Calculated properties

Fe3Mg2Sb (R-3m); r²SCAN; EFG Vzz (Sb) -13.0 ×10²¹ V/m²; Sb quadrupolar asymmetry parameter ηQ 0.00; Sb NQCC (absolute value) 171 MHz; highest nuclear quadrupole resonance frequency of antimony 51.4 MHz
I3In2Na (Immm), biaxial ε∥ = -4.5%, (010) plane; PBEsol; strain-induced change in total energy 27.96 meV per atom; average of the two in-plane principal stresses (tension taken as positive) -2.998 GPa
CeO4Si (I4_1/amd); r²SCAN; E(VB) − E(VB−1) 0.00 eV
F4MgMn (C2/c); r²SCAN+U; hole mass 17° off the bc-plane normal 5.4 m₀